Simulation summary

CoSnO4 [P21/c]
functional: r2SCAN+U+rVV10
ΔH_f: -1.35 eV/atom